Within r2SCAN+U, BiZnFe11O19 (P63mc) is found to have a calculated direct band gap of 1.96 eV.

Within DFT-HSE06, SrAgAs (I41md) is found to have a calculated direct band gap of 0.61 eV, a calculated energy gap including spin-orbit interaction of 0.33 eV and a calculated min. direct gap (incl. SOC) of 0.60 eV.